Calculated properties

Q: What does GGA-PBEsol give for KCaBiI6 in P312 ((0001) in-plane biaxial strain of -0.8%)?
A: The lowest optical phonon frequency at Γ (imaginary shown as negative) is 13.30 cm⁻¹, the mean electronic dielectric constant ε∞ is 4.249, the static refractive index n(0) averaged over directions is 2.061 and the linear birefringence (e-ray index minus o-ray index) is -0.138.

Task: estimate the r2SCAN+SOC result for Zn_In in CaInB2O6 in R-3 (1/4 substitution).
Answer: substitution energy 2.91 eV

Task: estimate the r2SCAN meta-GGA result for Rh4IrPt3 in C2/m.
Answer: absorptive part ε2 of the interband dielectric function averaged from 800 to 2500 nm 78

Task: estimate the HSE06 hybrid DFT result for In2Al2P3Sb in R3m.
Answer: calculated minimum direct band gap 1.144 eV, directionally averaged hole effective mass (harmonic mean) 0.254 mₑ, shear modulus (VRH average) 37.16 GPa, Hill Young's modulus EH 94.56 GPa, single-crystal elastic constant C11 125.0 GPa and single-crystal elastic constant C12 43.74 GPa

Q: What does r2SCAN+rVV10 give for Ba3La3YSe8 in R-3m?
A: The magnitude of CQ(La) is 14.0 MHz, the highest nuclear quadrupole resonance frequency of lanthanum is 2.78 MHz, the Vzz at the Y nucleus is 0.52 ×10²¹ V/m² and the Y quadrupolar asymmetry parameter ηQ is 0.00.

Q: What does r2SCAN + SOC give for electron transport in Na2Pd(SeO4)2 in P-1 (remark: The electrons are so heavy that they may hop rather than move in bands, which the calculation assumes)?
A: The thermopower S with 1e+18 carriers/cm³ at room temperature is -747 μV/K, the thermopower S with 1e+19 carriers/cm³ at room temperature is -549 μV/K, the thermopower S with 1e+20 carriers/cm³ at room temperature is -351 μV/K and the thermopower S with 1e+21 carriers/cm³ at room temperature is -157 μV/K.

Q: What does rVV10 give for P in P2/m (uniaxially strained by -0.5% along [010])?
A: The strain energy Es is 0.247 meV atom⁻¹ and the uniaxial tensile stress (negative in compression) is -0.771 GPa.

Q: What does HSE06 hybrid DFT give for UMo2O8 in Pban?
A: The calculated E_gap is 1.13 eV.

Task: estimate the r2SCAN meta-GGA result for Er4Ni3Si in Pmm2.
Answer: D_calc 9.17 g/cc, E_hull (compound itself excluded from the hull) 30 meV atom⁻¹ and DOS(EF) 0.63 per eV per atom

Q: What does r2SCAN+U give for NaCd2PuO6 in R3?
A: The calculated minimum direct band gap is 2.01 eV and the calculated E_gap with SO coupling is 1.64 eV.

Task: estimate the r2SCAN+D3(BJ)-ATM result for CsK4CuO2Se in P4/mmm (remark: without LO-TO splitting).
Answer: highest-frequency Γ mode without LO–TO splitting 643 cm⁻¹

Q: What does r2SCAN+rVV10 shifted to the HSE06 gap give for TlHg3Sb2Br3 in Pbcm?
A: The n(0) is 2.79, the ion-clamped dielectric constant is 7.79, the real part of the complex refractive index at 589 nm is 3.36, the zero-frequency electronic birefringence Δn(0) is 0.060, the optical anisotropy Δn (589 nm) is 0.100 and the direct optical absorption onset E_onset at 1 μm⁻¹ is 1.86 eV.